According to LDA, CoTe (P63/mmc, no. 194) has a lowest zone-center optical phonon frequency (negative if imaginary) of 117.5 cm-1.

At the HSE06 level, Ga3NPSb (P3m1, no. 156) shows a lowest zone-center optical phonon frequency (negative if imaginary) of 49.71 cm-1.

According to PBEsol, wurtzite-derived MoZn3N4 has a lowest zone-center optical phonon frequency (negative if imaginary) of 104.2 cm-1.

At the r2SCAN level, ordered Ga0.2In0.8N (I-4m2, no. 119) shows a lowest zone-center optical phonon frequency (negative if imaginary) of 81.06 cm-1.

At the PBEsol level, AlScY2O6 (R-3, no. 148) shows a lowest zone-center optical phonon frequency (negative if imaginary) of 118.8 cm-1, an orientationally averaged electronic relative permittivity εr,∞ of 4.507, a κl,avg (300 K) of 2.637 W/m·K, an in-plane (⊥ c) lattice thermal conductivity at 300 K of 2.854 W/m·K, a κL,c(300 K) of 2.202 W/m·K and a Tr(κL)/3 at 300 K with zero isotopic mass variance of 2.637 W/m·K.

According to HSE06, FeSi2 (P42/mnm, no. 136) has a lowest zone-center optical phonon frequency (negative if imaginary) of 150.5 cm-1.

According to r2SCAN, Ba3As2P4N8O6 (P-1, no. 2) (+2.4% strain applied along the [001] axis) has a lowest zone-center optical phonon frequency (negative if imaginary) of 59.54 cm-1, an orientationally averaged electronic relative permittivity εr,∞ of 3.701 and a static refractive index n(0) averaged over directions of 1.924.

At the PBEsol level, Rb4HClBr2 (P2/m, no. 10) (ε = -3% along [001], all other strain components zero) shows a lowest zone-center optical phonon frequency (negative if imaginary) of 32.37 cm-1.

According to HSE06, Mo4Ta (I4/m, no. 87) ((001) plane strained biaxially by +1.2%) has a lowest zone-center optical phonon frequency (negative if imaginary) of 152.7 cm-1.

At the PBEsol level, HgAl4As4Se (R3m) (on the lattice of HgGa4As4Se) shows a lowest zone-center optical phonon frequency (negative if imaginary) of 24.00 cm-1.

At the PBEsol level, Ag2AuTi (I4/mmm, no. 139) shows a lowest zone-center optical phonon frequency (negative if imaginary) of 112.5 cm-1.

At the PET-OMat-S (machine-learned potential) level, Pt4Pd3Si (I4/mmm) (+2.25% shear strain between [110] and [001]) shows a lowest zone-center optical phonon frequency (negative if imaginary) of 61.84 cm-1.